Computed values

We ran DFT (r2SCAN) on Sc15HfW16N48 in P1 and found that its density ρ is 8.00 g/cm^3, its E<sub>coh</sub> per atom is 6.40 eV per atom and its density of states at the Fermi level is 0.15 per eV per atom.
When the AlPSe<sub>3</sub>S(021) surface in P1 (outermost layer SeS, subsurface AlP, from the bulk band edges) is calculated with hybrid DFT (HSE06), the surface EA is 4.88 eV.
When ZnAg2SnTe4 in I-42m is calculated with DFT (PBEsol), the mean atomic volume is 31.2 Å3/atom.
When RuCd<sub>2</sub>Na<sub>3</sub>O<sub>6</sub> in C2/m is calculated with DFT (r2SCAN), the mean atomic volume is 12.3 Å3/atom.
We ran r²SCAN+SOC on electrons in AgCuZrTe3 in C2/m (remark: The undoped crystal's own electrons and holes change the coefficient by 10 μV/K or more up to 10¹⁸ per cm³ at 300 K, up to 10¹⁹ at 600 K and up to 10²⁰ at 900 K, and the second set's often at heavier doping and lower temperature too. Those values, of which some even have their sign reversed, hang on the gap, and on giving electrons and holes the same relaxation time. r2SCAN usually makes a gap too narrow. HSE06 gives these bands a gap of 0.54 eV) and found that its max. power factor/τ (T = 300 K) is 13 ×10¹⁰ W/(m K² s), its max. power factor/τ (T = 600 K) is 20 ×10¹⁰ W/(m K² s) and its max. power factor/τ (T = 900 K) is 25 ×10¹⁰ W/(m K² s).
We ran r²SCAN+U on AgFeSe<sub>2</sub>O<sub>8</sub> in C2/m and found that its u<sub>rms</sub>(Ag) along a at 298 K is 0.153 Å, its root-mean-square displacement of silver atoms along b at 298 K is 0.208 Å, its 298 K rms displacement ⟨u_c²⟩^(1/2) of silver atoms is 0.111 Å, its root-mean-square displacement of iron atoms along b at 298 K is 0.084 Å and its 298 K rms displacement ⟨u_c²⟩^(1/2) of iron atoms is 0.101 Å.
We ran DFT (r2SCAN) on GaMg<sub>4</sub>Ba<sub>5</sub> in P4/mmm and found that its absorption cross section per unit volume of a small sphere in water from 400 to 700 nm is 29 μm²/μm³ and its absorption cross section per unit volume of a small sphere in water from 700 to 1350 nm is 9.8 μm²/μm³.
When Na<sub>2</sub>Se·5H<sub>2</sub>O in Cmcm is calculated with r²SCAN+rVV10, the O–H nearest-neighbor distance is 0.98 Å, the Na–O nearest-neighbor distance is 2.35 Å and the H–Se nearest-neighbor distance is 2.38 Å.
When the Zn<sub>2</sub>CdS<sub>2</sub>Te(11-20) surface in P3m1 (thickness t = 4.1 Å) is calculated with r²SCAN+D3(BJ), the surface EA is 3.27 eV.
When ZnMn2SnO6 in R3 (at 300 K) is calculated with r²SCAN+U, the third-order force as a percentage of the second-order force for classical thermal displacements is 15, the percentage of the inverse lifetime of heat-carrying phonons due to four-phonon collisions is 10 and the percentage contribution of tunneling to thermal conductivity is 5.
We ran DFT (PBEsol) on Cu6SbAsSe8 in Amm2 and found that its E<sub>form</sub> is -0.09 eV per atom.
We ran r²SCAN+rVV10 with HSE06 band edges on Pnnm CuSe2(001) on Cc Cu2SnS3(010) (remark: this method failed a lab check: a barrier's change between two metals on one substrate) and found that its electron barrier height is 0.04 eV and its hole barrier height is 0.56 eV.
When IrPd2Zn3Ga3 in P-62m is calculated with DFT (r2SCAN), the main component V<sub>zz</sub> of the EFG tensor at Pd is -2.92 ×10²¹ V/m², the (V<sub>xx</sub> − V<sub>yy</sub>)/V<sub>zz</sub> at the Pd site is 0.00, the magnitude of the Pd quadrupole coupling constant is 46.6 MHz, the highest nuclear quadrupole resonance frequency of palladium is 14.0 MHz, the main component V<sub>zz</sub> of the EFG tensor at Zn is 2.38 ×10²¹ V/m² and the (V<sub>xx</sub> − V<sub>yy</sub>)/V<sub>zz</sub> at the Zn site is 0.36.
We ran DFT (r2SCAN) on the Zr<sub>2</sub>ThO<sub>6</sub>(01-1) surface in P-1 and found that its surface energy σ is 1.01 J/m².
When the tetragonal TiAl<sub>3</sub> (112)/rhombohedral GeTe (11-20) interface, lattice match 2 is calculated with r²SCAN+rVV10, the minimum distance across the interface d<sub>min</sub> is 2.50 Å and the interface dipole is -0.471 eV.
We ran PET-MAD-S 1.6+D3(BJ) (machine-learned potential) on NaIH<sub>6</sub> in R-3m (remark: doubtful: it relaxed to a cell whose proportions differ from the given one's by over 8%) and found that its minimum optical phonon frequency ω<sub>min</sub> at the Γ point (imaginary modes negative) is -339.4 1/cm.
When Cd<sub>4</sub>ZnS<sub>2</sub>Se<sub>3</sub> in R3m is calculated with PET-MAD-S 1.6 (machine-learned potential), the minimum optical phonon frequency ω<sub>min</sub> at the Γ point (imaginary modes negative) is 24.89 1/cm.
We ran hybrid DFT (HSE06) on the (N<sub>O</sub> + N<sub>O</sub>) complex in α-quartz germanium dioxide and found that its trap level E<sub>t</sub> − E<sub>v</sub> (0/+1) is 3.13 eV, its trap depth E<sub>c</sub> − E<sub>t</sub> (0/+1) is 2.33 eV, its trap level E<sub>t</sub> − E<sub>v</sub> (−2/0) is 4.37 eV and its trap depth E<sub>c</sub> − E<sub>t</sub> (−2/0) is 1.10 eV.
When In2SnPb in I-4m2 (+2% uniaxial strain along [010], other dimensions held) is calculated with DFT (PBEsol), the minimum optical phonon frequency ω<sub>min</sub> at the Γ point (imaginary modes negative) is 56.63 1/cm.
When N on S's site in zinc-blende ZnS in F-43m is calculated with hybrid DFT (HSE06) (remark: further charges may be stable), the trap level E<sub>t</sub> − E<sub>v</sub> (+1/+2) is 0.02 eV, the trap depth E<sub>c</sub> − E<sub>t</sub> (+1/+2) is 3.35 eV, the trap level E<sub>t</sub> − E<sub>v</sub> (0/+1) is 0.07 eV, the trap depth E<sub>c</sub> − E<sub>t</sub> (0/+1) is 3.30 eV, the trap level E<sub>t</sub> − E<sub>v</sub> (−1/0) is 0.33 eV and the trap depth E<sub>c</sub> − E<sub>t</sub> (−1/0) is 3.04 eV.
When Y4InSnO in Cmcm is calculated with DFT (r2SCAN), the total spin magnetic moment with spin-orbit coupling is 0.77 μB per formula unit.
We ran DFT (r2SCAN) on GaZnSrGe<sub>2</sub> in I-4m2 and found that its partial DOS of Sr 4d states at E<sub>F</sub> per eV and Sr atom is 0.18, its partial DOS of Zn 3d states at E<sub>F</sub> per eV and Zn atom is 0.009, its partial DOS of Ga 4s states at E<sub>F</sub> per eV and Ga atom is 0.089, its partial DOS of Ga 4p states at E<sub>F</sub> per eV and Ga atom is 0.26, its partial DOS of Ge 4s states at E<sub>F</sub> per eV and Ge atom is 0.071 and its partial DOS of Ge 4p states at E<sub>F</sub> per eV and Ge atom is 0.18.
When amorphous Si48Te52 is calculated with r²SCAN+rVV10 (remark: a learned potential made the glass), the isochoric specific heat capacity from harmonic phonons at 100 K is 0.181 J/(g K), the isochoric specific heat capacity from harmonic phonons at 150 K is 0.224 J/(g K), the isochoric specific heat capacity from harmonic phonons at 200 K is 0.252 J/(g K), the isochoric specific heat capacity from harmonic phonons at 250 K is 0.269 J/(g K), the isochoric specific heat capacity from harmonic phonons at 300 K is 0.280 J/(g K) and the isochoric specific heat capacity from harmonic phonons at 400 K is 0.293 J/(g K).
When Ac2O2Se in P-3m1 is calculated with DFT (r2SCAN), the average partial charge on actinium by Bader partitioning is 2.16 e, the average partial charge on oxygen by Bader partitioning is -1.46 e and the average partial charge on selenium by Bader partitioning is -1.40 e.
We ran r²SCAN+rVV10 on N<sub>2</sub>H<sub>8</sub>NbCl<sub>6</sub> in Fm-3m and found that its 2p orbital population per N atom (occupied states) is 4.2, its occupied N 2p band centre relative to the VBM is -9.98 eV, its 1s orbital population per H atom (occupied states) is 0.4, its occupied H 1s band centre relative to the VBM is -9.98 eV, its 4d orbital population per Nb atom (occupied states) is 3.2 and its occupied Nb 4d band centre relative to the VBM is -4.14 eV.
When BaSrMgAs2 in Cmc21 (at 300 K) is calculated with r²SCAN+rVV10, the frequency below which phonons contribute 50% of κ<sub>L</sub> in 100 nm grains is 50 1/cm and the frequency below which phonons contribute 90% of κ<sub>L</sub> in 100 nm grains is 111 1/cm.
When Ba<sub>4</sub>SiGe<sub>3</sub>O<sub>12</sub> in P1 is calculated with DFT (r2SCAN), the m<sub>h</sub>* (harmonic average over directions) is 4.121 m_e, the Voigt–Reuss–Hill shear modulus is 27.36 GPa, the Hill-averaged Young's modulus is 70.78 GPa, the ω<sub>max</sub>(Γ) of the simulation cell is 1003 1/cm, the mixing enthalpy with respect to P212121 BaSiO<sub>3</sub> and P212121 BaGeO<sub>3</sub> is 2.218 meV atom⁻¹ and the polycrystalline Poisson's ratio ν (Hill average) is 0.294.
We ran r²SCAN+rVV10 on CdRb<sub>4</sub>Br<sub>6</sub> in R-3c and found that its C<sub>11</sub> is 27.4 GPa, its C<sub>12</sub> is 11.4 GPa, its C<sub>13</sub> is 10.2 GPa, its C<sub>33</sub> is 34.0 GPa, its C<sub>44</sub> is 10.6 GPa and its C<sub>14</sub> is -0.4 GPa.
When the point defect O<sub>F</sub> in perovskite potassium magnesium fluoride (defect formation energy minimized over growth conditions) is calculated with r²SCAN with HSE06 band edges, the formation energy ΔE<sub>f</sub> with the Fermi level at the center of the bandgap is 1.57 eV.
When Ag<sub>2</sub>GeTeS<sub>2</sub> in Imm2 is calculated with r²SCAN+rVV10 shifted to the HSE06 gap, the theoretical absorption edge offset above E<sub>g</sub> is 0.04 eV, the direct absorption edge (α = 10 μm⁻¹) is 2.08 eV, the optical absorption coefficient for vertical transitions at a wavelength of 589 nm is 11 per μm and the ideal solar cell efficiency η (thickness L = 0.5 μm, direct absorption) is 29.5 %.
We ran DFT (r2SCAN) on Sn2PbSSeTe in I4mm (remark: doubtful: the gap is so narrow that the bands may be inverted) and found that its m<sub>h</sub>* (harmonic average over directions) is 0.141 m_e.
We ran DFT (r2SCAN) on Ga<sub>4</sub>CaSrO<sub>8</sub> in Imm2 and found that its theoretical band gap E<sub>g</sub> is 3.28 eV.